First-principles data

PET-OMat-S (machine-learned potential) run on In3Al2GaN5As (Cm, No. 8) finished: unit cell volume (Z = 2) = 361.9 Å³
r2SCAN+U run on Li5Ni4MnO10 (P-1, No. 2) finished: unit cell volume = 339.6 Å³, number of formula units Z = 2
PBEsol run on Hf4ScGaN2 (P-6m2, No. 187) finished: unit cell volume = 129.1 Å³, number of formula units Z = 1, volume per atom = 16.13 Å³
PBE run on CsRhPb4 (P4/nbm, No. 125) finished: unit cell volume (12 atoms) = 427.7 Å³